DFT results

optB88-vdW run on Al3AsSb2 in P-4m2 finished: electron band mass = 0.14 m_e
LDA run on RbAlS2 in Ama2 finished: electron band mass = 0.35 m_e
PBEsol run on Pb4Mg2Se5Te in P-3m1, +2.4% biaxial strain in the (11-20) plane, other dimensions held finished: electron band mass = 0.22 m_e
r2SCAN+rVV10 run on Ag2WS4 in P-42m finished: electron band mass = 1.30 m_e
HISS run on Cs4Au2HCl in P2/m (remark: doubtful) finished: electron band mass = 0.54 m_e
LAK run on CaBSbO5 in P3121 finished: electron band mass = 0.51 m_e
r2SCAN+U run on Ba3Nb2VO9 in P-3m1 finished: electron band mass = 0.87 m_e
PBEsol run on GeSe2 in I-42d, +2.4% (001) biaxial strain finished: electron band mass = 0.60 m_e